Calculated properties

We ran r²SCAN on F₄PdSr in I4/mcm (remark: By 300 K the gap moves by over half of itself, which is too much for a theory of second order) and found that its hole polaron binding energy (Fröhlich model) is 389 meV and its binding energy E_b of the Frohlich electron polaron is 232 meV.

We ran r²SCAN on ordered Sc₀.₅Al₀.₅N in Pmc2₁ and found that its hole polaron binding energy (Fröhlich model) is 131 meV and its binding energy E_b of the Frohlich electron polaron is 169 meV.

When CSi in P3m1 is calculated with r²SCAN, the hole polaron binding energy (Fröhlich model) is 74 meV and the binding energy E_b of the Frohlich electron polaron is 41 meV.

We ran r²SCAN on ordered Ga₀.₇₅Al₀.₂₅Sb in P4̄3m and found that its hole polaron binding energy (Fröhlich model) is 2 meV and its binding energy E_b of the Frohlich electron polaron is 1 meV.